Compound & Symmetry & Case & Method & Remark & Result \\
\hline
LaSiAsO$_6$ & P312 & temperature: 300 & Boltzmann equation in PET-MAD, on a structure that the potential relaxed and DFT didn't & - & average lattice thermal conductivity at room temperature from the Boltzmann transport equation with a machine-learned potential 10.71 W/(m·K); largest eigenvalue of the κ$_l$ tensor at room temperature (MLIP + BTE) 11.97 W/(m·K); lattice thermal conductivity along the least conductive direction at room temperature (BTE, machine-learned potential) 8.19 W/(m·K); max/min LTC anisotropy at room temperature (MLIP-BTE) 1.46; average lattice thermal conductivity without isotope scattering at room temperature from the Boltzmann transport equation with a machine-learned interatomic potential 10.73 W/(m·K); average phonon linewidth-to-frequency ratio at room temperature from the Boltzmann transport equation with a machine-learned interatomic potential 1.16 % \\
Sr2Zn3 & Cmcm & - & r²SCAN & - & second-order elastic constant C$_{11}$ 35.4 GPa; second-order elastic constant C$_{12}$ 24.3 GPa; second-order elastic constant C$_{13}$ 25.8 GPa; second-order elastic constant C$_{22}$ 38.2 GPa; second-order elastic constant C$_{23}$ 28.7 GPa; second-order elastic constant C$_{33}$ 52.7 GPa \\
MgInVCl6 & C2 & - & r2SCAN+U+rVV10 & - & distance to the convex hull 97 meV per atom; density 2.83 g/cc \\
Rb$_4$In$_2$S$_5$ & P$\bar{1}$ & Zn-on-In substitution (site 2 of 2), 1/8 substitution & DD-r2SCANH & doubtful & calculated largest energy gap near the Fermi level 2.345 eV \\
octahydridosilsesquioxane (Si$_2$O$_3$H$_2$) & - & - & r2SCAN+D3(BJ) & - & median optical transition energy 12.35 eV \\
Sc$_3$Pt$_2$In$_3$ & P$\bar{6}$2m & (10$\bar{1}$0)-oriented surface & r²SCAN & - & workfunction 4.01 eV \\
Ge$_9$O$_3$N$_{10}$ & P6$_3$/m & - & HSE & - & calculated electronic band gap 3.79 eV \\
ScAgPtO$_4$ & Imma & neutral O vacancy defect (next to 1 Ag, 1 Pt and 2 Sc), relative to the pure elements, supercell of 28 atoms & MACE-MPA-0 (machine-learned potential) & - & ΔE$_f$ 2.57 eV \\